monoclinic IrCaSr$_2$O$_6$ (space group P2$_1$/c) (600 K) was studied in r2SCAN, where its κ$_{ph}$ ∥ a equals 1.6 W/m-K, its lattice thermal conductivity along the b axis equals 1.5 W/m-K and its κ$_{ph}$ ∥ c equals 1.8 W/m-K.

Li3Tl2NiO6 (space group C2/m) was studied in HSE06, where its magnitude of the largest Ni magnetic moment within atomic spheres equals 0.89 μ_B.

Within r2SCAN+SOC, Zr substituting for Sc in ScIrRh6 (space group Fm-3m) (1 in 4) (remark: doubtful: it includes the strain energy of another functional's geometry) is found to have an energy of substitution of 0.07 eV.

Within HSE06, Ba2CuPO (space group P21/m) is found to have a theoretical bandgap energy of 1.33 eV.

Within r2SCAN, orthorhombic AlZn$_3$Zr$_2$ (space group Pmm2) is found to have a magnetic moment per atom of 0.00 μB/atom.

Within r2SCAN, cubic erbium phosphide (ErP) (space group Fm$\bar{3}$m) is found to have a superconducting Tc at mu* = 0.10 in the absence of 4f moments of 0.00 K and a superconducting Tc at mu* = 0.16 in the absence of 4f moments of 0.00 K.

An aluminum-on-silicon substitution in non-crystalline Si$_4$N$_2$O$_5$ (avg. over sites) was studied in HSE06 (remark: this method missed its lab check in oxides; a learned potential made the glass; HSE06 spreads holes too much in silica; only 1 of 6 sites gave a value), where its -1 → 0 charge transition level above the valence band top, atoms fixed in the relaxed structure of charge state -1 equals 0.23 eV and its vertical charge transition level below the CBM, charge -1 to 0 equals 5.47 eV.

monoclinic Sc$_2$Zr$_2$GeO$_{12}$B$_2$ (space group C2) was studied in HSE06, where its theoretical minimum direct band gap equals 5.31 eV and its theoretical band gap including spin-orbit coupling equals 5.14 eV.

HAsO3 (space group C2/c) was studied in r2SCAN+D4, where its exfoliation energy equals 53.7 meV/Å².

Within r2SCAN, tetragonal Ru$_2$LaAs$_2$ (space group I4/mmm) is found to have a reflectance at a wavelength of 450 nm of 45 %, a reflectance at a wavelength of 550 nm of 48 %, a reflectance at a wavelength of 633 nm of 44 % and a reflectance at a wavelength of 650 nm of 45 %.

Within r2SCAN, rhombohedral PuSr$_3$Ba$_3$O$_8$ (space group R$\bar{3}$m) is found to have an E above hull of 48 meV/atom, an atomisation energy per atom of 5.49 eV atom⁻¹, a calculated density of 5.88 g/cc and a DFT+SOC formation energy of -3.007 eV atom⁻¹.

Within r2SCAN, Ca3SeO6 (space group R-3) is found to have a shear elastic modulus of 51.9 GPa, a Young's modulus of 136 GPa, a Poisson's ratio (μ) of 0.31, a calculated density of 3.74 g/cc, a hydrostatic bulk modulus of 117 GPa and a universal anisotropy index (5G_V/G$_R$ + K$_V$/K$_R$ − 6) of 0.27.

Within HSE06, O 1s core-level photoemission in orthorhombic antiperovskite Ca$_3$GeO (space group Pnma) is found to have a binding energy with respect to the top of the valence band of 529.66 eV.

A silver-on-gold substitution in trigonal AuMg$_3$ (space group P31m) (1-in-18 replacement) was studied in PBEsol, where its energy of substitution equals 1.10 eV.

ErCoGa5 (space group P4/mmm) was studied in r2SCAN, where its real part ε$_1$ of the complex permittivity for 633 nm light equals 7.9 and its imaginary permittivity ε″ at 633 nm equals 23.

tetragonal Al$_2$SiS (space group I$\bar{4}$2d) was studied in PBEsol, where its frequency of the lowest Γ-point optical mode (negative values denote imaginary frequencies) equals 108.9 cm-1, its average κ$_L$ at 300 K equals 20.71 W/m-K, its lattice thermal conductivity perpendicular to the c axis at 300 K equals 21.35 W/m-K, its c-axis phonon thermal conductivity κ$_{ph}$ at T = 300 K equals 19.43 W/m-K and its direction-averaged lattice contribution to the thermal conductivity at 300 K with every element isotopically pure equals 20.84 W/m-K.

monoclinic hexavanadium tridecaoxide (V$_6$O$_{13}$) (space group C2/m) was studied in AM05, where its spin moment per V atom equals 0.57 μ_B and its spin moment per O atom equals 0.09 μ_B.

tetragonal Zn$_8$Au$_5$Ag (space group I$\bar{4}$) was studied in r2SCAN, where its density of states at the Fermi level with spin-orbit coupling equals 0.27 per eV per atom.

Within r2SCAN+rVV10, orthorhombic ordered LaTe$_{0.2}$S$_{0.8}$ (space group Immm) is found to have an interband ε$_2$ at 3 eV of 2.0 and an interband ε$_2$ at 5 eV of 5.6.

Electrons in PbTe (space group P63/mmc) was studied in HSE06 + spin-orbit coupling, where its peak thermoelectric power factor per relaxation time at 600 K equals 15 ×10¹⁰ W/(m K² s) and its peak thermoelectric power factor per relaxation time at 900 K equals 33 ×10¹⁰ W/(m K² s).

AlVW2O8 (space group P2/c) was studied in r2SCAN+U, where its Al-projected mean phonon frequency equals 387 cm-1, its V-projected mean phonon frequency equals 302 cm-1, its W-projected mean phonon frequency equals 183 cm-1 and its O-projected mean phonon frequency equals 482 cm-1.

monoclinic Al$_3$Pt$_2$MgCa$_2$ (space group Cm) was studied in r2SCAN, where its reflectance at a wavelength of 450 nm equals 46 %, its reflectance at a wavelength of 550 nm equals 48 %, its reflectance at a wavelength of 633 nm equals 61 % and its reflectance at a wavelength of 650 nm equals 63 %.

Within r2SCAN+rVV10, Cs2RbUS4 (space group P2/m) is found to have an E above hull of 33 meV/atom, an atomisation energy per atom of 4.16 eV atom⁻¹, a calculated density of 4.52 g/cc and a DFT+SOC formation energy of -1.583 eV atom⁻¹.

Within r2SCAN, tetragonal InFeCu$_2$S$_4$ (space group I$\bar{4}$2m) is found to have a band gap pressure coefficient of -8.0 meV/GPa, a theoretical dE_g/d ln V of 0.63 eV, a theoretical hydrostatic deformation potential of the lowest direct gap (dE/d ln V) of 0.82 eV, a logarithmic volume derivative of the magnetic moment of 0.17 and a hydrostatic bulk modulus of 79.5 GPa.